Computed values

1. monoclinic hafnium oxide, Mg substituting for Hf complexed with Sn substituting for Hf: HSE06 total magnetization for charge state q = 0 0 μB, total magnetization for charge state q = -2 0 μB, total magnetization for charge state q = -4 0 μB
2. β-Ga2O3 [C2/m], Al on Ga's site next to a vacancy of O: HSE06 (remark: Al_Ga–v_O(+2) has rearranged away from the named sites) total magnetization for charge state q = +2 0 μB
3. A-type lanthanum oxide, Ge substituting for La complexed with N substituting for O: HSE06 total magnetization for charge state q = +3 1 μB, total magnetization for charge state q = +2 0 μB, total magnetization for charge state q = 0 0 μB
4. wurtzite gallium nitride, Be substituting for Ga complexed with interstitial Be: HSE06 total magnetization for charge state q = +1 0 μB
5. Cu2O [Pn-3m], vacancy of Cu next to a vacancy of O: HSE06 total magnetization for charge state q = 0 1 μB, total magnetization for charge state q = -1 0 μB
6. corundum (alumina), N substituting for O: HSE06 (remark: another spin is within 0.1 eV) total magnetization for charge state q = +1 0 μB
7. IGZO [P2/m], Al substituting for Ga complexed with a Zn vacancy defect, ordered arrangement of the alloy atoms: HSE06 (remark: Al_Ga–v_Zn can rearrange into a lower defect) total magnetization for charge state q = -2 0 μB
8. 4H-SiC [P63mc], Cl on C's site next to Si on C's site: HSE06 total magnetization for charge state q = +3 0 μB, total magnetization for charge state q = +2 1 μB, total magnetization for charge state q = +1 0 μB, total magnetization for charge state q = 0 1 μB, total magnetization for charge state q = -1 0 μB